Crystal & Symmetry & Theory & Result \\
\hline
Bi$_{4}$GaIn$_{3}$ & P$\bar{4}$3m, no. 215 & r²SCAN+rVV10 & unscreened plasma energy of free electrons 3.42 eV; lowest plasmon 12.16 eV; sunlight absorbed by an opaque piece 46 %; daylight through a 10 nm film 19 %; mean interband ε2 from 800 to 2500 nm 18 \\
PtNi$_{4}$La$_{2}$As$_{3}$ & P$\bar{4}$m2, no. 115 & DFT (r2SCAN) & unscreened plasma energy of free electrons 3.26 eV; least unscreened plasma energy over polarisations 2.14 eV; lowest plasmon 14.28 eV; plasmonic quality −ε1/ε2 at 633 nm 0.06; sunlight absorbed by an opaque piece 47 %; daylight through a 10 nm film 32 % \\
Rh$_{4}$BaP$_{2}$ & P4$_{2}$/mnm, no. 136 & DFT (r2SCAN) & unscreened plasma energy of free electrons 3.93 eV; least unscreened plasma energy over polarisations 2.76 eV; lowest plasmon 22.45 eV; plasmonic quality −ε1/ε2 at 633 nm 0.26; sunlight absorbed by an opaque piece 39 %; daylight through a 10 nm film 21 % \\
Zr2Ti3Ir & R-3m & DFT (r2SCAN) & unscreened plasma energy of free electrons 3.06 eV; least unscreened plasma energy over polarisations 2.93 eV; lowest plasmon 9.83 eV; sunlight absorbed by an opaque piece 40 %; daylight through a 10 nm film 18 %; width of hyperbolic range 0.00 eV \\
BiAg$_{2}$BaSb & P4/nmm, no. 129 & r²SCAN+rVV10 & unscreened plasma energy of free electrons 4.16 eV; least unscreened plasma energy over polarisations 1.35 eV; lowest plasmon 1.67 eV; width of clear window above plasmon 0.00 eV; sunlight absorbed by an opaque piece 50 %; daylight through a 10 nm film 30 % \\
Ni$_{7}$Cr & P$\bar{6}$m2, no. 187 & DFT (r2SCAN) & unscreened plasma energy of free electrons 3.80 eV; least unscreened plasma energy over polarisations 3.30 eV; plasmonic quality −ε1/ε2 at 633 nm 0.59; sunlight absorbed by an opaque piece 31 %; daylight through a 10 nm film 22 %; width of hyperbolic range 0.00 eV \\
VNb$_{4}$B$_{6}$ & Cmmm, no. 65 & DFT (r2SCAN) & unscreened plasma energy of free electrons 4.54 eV; least unscreened plasma energy over polarisations 4.16 eV; lowest plasmon 22.85 eV; sunlight absorbed by an opaque piece 42 %; daylight through a 10 nm film 23 %; width of hyperbolic range 0.00 eV \\
Pt$_{3}$K$_{2}$CsP$_{2}$ & R$\bar{3}$m, no. 166 & r²SCAN+rVV10 & unscreened plasma energy of free electrons 2.57 eV; least unscreened plasma energy over polarisations 1.48 eV; sunlight absorbed by an opaque piece 60 %; width of hyperbolic range 0.00 eV; mean interband ε2 from 800 to 2500 nm 14 \\
Ca2Ni3PtSi4 & P-4m2 & DFT (r2SCAN) & unscreened plasma energy of free electrons 4.59 eV; least unscreened plasma energy over polarisations 2.43 eV; lowest plasmon 17.03 eV; plasmonic quality −ε1/ε2 at 633 nm 0.45; sunlight absorbed by an opaque piece 36 %; daylight through a 10 nm film 36 % \\
La3MgCu2 & P4/mmm & DFT (r2SCAN) & unscreened plasma energy of free electrons 3.96 eV; least unscreened plasma energy over polarisations 3.19 eV; lowest plasmon 10.85 eV; plasmonic quality −ε1/ε2 at 633 nm 0.40; sunlight absorbed by an opaque piece 39 %; daylight through a 10 nm film 29 % \\
Sn$_{4}$AsTe$_{2}$S & P2/m, no. 10 & r²SCAN+rVV10 & unscreened plasma energy of free electrons 4.17 eV; least unscreened plasma energy over polarisations 4.03 eV; lowest plasmon 15.46 eV; plasmonic quality −ε1/ε2 at 633 nm 0.18; sunlight absorbed by an opaque piece 35 %; daylight through a 10 nm film 10 % \\
Ga$_{2}$Ni$_{3}$Sc & P6/mmm, no. 191 & DFT (r2SCAN) & unscreened plasma energy of free electrons 5.16 eV; least unscreened plasma energy over polarisations 3.49 eV; lowest plasmon 8.39 eV; plasmonic quality −ε1/ε2 at 633 nm 0.26; sunlight absorbed by an opaque piece 40 %; daylight through a 10 nm film 34 % \\
Al$_{10}$Fe$_{2}$Hf & Cmcm, no. 63 & DFT (r2SCAN) & unscreened plasma energy of free electrons 1.83 eV; least unscreened plasma energy over polarisations 1.74 eV; lowest plasmon 17.58 eV; sunlight absorbed by an opaque piece 41 %; daylight through a 10 nm film 14 %; width of hyperbolic range 0.00 eV \\
InZn$_{2}$Ti$_{3}$ & P4/mmm, no. 123 & DFT (r2SCAN) & unscreened plasma energy of free electrons 3.74 eV; least unscreened plasma energy over polarisations 2.21 eV; lowest plasmon 14.43 eV; sunlight absorbed by an opaque piece 45 %; daylight through a 10 nm film 25 %; width of hyperbolic range 0.00 eV \\
Bi$_{2}$AlPd$_{8}$ & C2/m, no. 12 & DFT (r2SCAN) & unscreened plasma energy of free electrons 4.22 eV; least unscreened plasma energy over polarisations 4.00 eV; plasmonic quality −ε1/ε2 at 633 nm 0.40; sunlight absorbed by an opaque piece 36 %; daylight through a 10 nm film 25 %; width of hyperbolic range 0.00 eV \\
Co$_{5}$AgS$_{8}$ & F$\bar{4}$3m, no. 216 & DFT (r2SCAN) & unscreened plasma energy of free electrons 1.73 eV; lowest plasmon 22.22 eV; sunlight absorbed by an opaque piece 58 %; daylight through a 10 nm film 32 %; mean interband ε2 from 800 to 2500 nm 15 \\